Simulation summary

| formula | symmetry | system | theory | remark | formation energy from the elements [eV/atom] |
|---|---|---|---|---|---|
| AgInSn2 | P4/mmm | - | LDA | - | 0.0 |
| SrHg12Cd11O24 | C2/m, monoclinic | - | r2SCANh | - | -0.9 |
| Rb2Pt3PuO12 | R-3m, rhombohedral | - | r2SCAN | - | -1.2 |
| Mn7CoBi4Sb4 | C2/m, monoclinic | - | r2SCAN | - | -0.1 |
| Mg2PdO4 | Cmmm, orthorhombic | - | RPA@r2SCAN | - | -2.0 |
| Mg4ZnGa | I422, tetragonal | - | r2SCAN | - | -0.1 |
| Zr2Ni2AlSb | I-42d, tetragonal | - | LDA | doubtful: it includes the strain energy of another functional's geometry | -0.7 |
| beta-BaZrP2O8 | - | - | MACE-MPA-0 (machine-learned potential) | - | -3.0 |
| BaBeNpN3 | P-1, triclinic | - | r2SCAN | - | -1.3 |
| Zr2CoCu | P2_1/m, monoclinic | - | r2SCAN | - | -0.2 |
| Zr3Zn2Al | Cmmm | - | r2SCAN | - | -0.3 |
| Fe(VO)2(PO4)2 | P2_1/c, monoclinic | - | r2SCAN+U | - | -2.4 |
| TaBiO5 | C2/c, monoclinic | - | r2SCAN | - | -1.8 |
| ScZnRhO4 | Imma | - | vdW-DF2 | - | -2.3 |
| Sr8PdGa2 | C2/m | - | r2SCAN+rVV10 | - | -0.3 |
| MoS1.486Se0.514 | R3m, rhombohedral | random solid solution | r2SCAN+rVV10 | - | -0.9 |
| La6ZnGa3 | P2_1/m, monoclinic | - | r2SCAN | - | -0.5 |
| CuScSn2Se5 | Cmc2_1, orthorhombic | - | r2SCAN+rVV10 | - | -0.7 |
| Sc6YGaN8 | C2 | - | PET-OMAD-S (machine-learned potential) | - | -1.8 |
| MnPtAsO6 | C2/c, monoclinic | - | r2SCAN+U | - | -1.3 |
| WSiC2 | P63mc | - | SevenNet-l3i5 (machine-learned potential) | - | 0.2 |
| Gd2CoAl4Sn2 | I4/mmm | - | r2SCAN | - | -0.5 |
| CaSeF6 | C2/m, monoclinic | - | r2SCAN | - | -2.6 |
| Ca3Zn3Ga | C2/m, monoclinic | - | r2SCAN | - | -0.3 |